Computed values

strontium lanthanum silver sulfide (SrLaAgS$_3$) (Pnma) by r²SCAN+rVV10 -> unit cell volume (Z = 4) 604.8 Å³
Br$_3$ClCu$_4$ (P$\bar{4}$3m) by PBEsol -> unit cell volume 167.8 Å³, number of formula units Z 1, volume per atom 20.98 Å³
CsCoS2 (Immm) by r²SCAN+rVV10 -> unit cell volume (16 atoms) 440.5 Å³, volume per atom 27.53 Å³
manganese(III) arsenate (Cmcm) by r2SCAN -> unit cell volume 278.2 Å³, number of atoms in the cell 24, volume per atom 11.59 Å³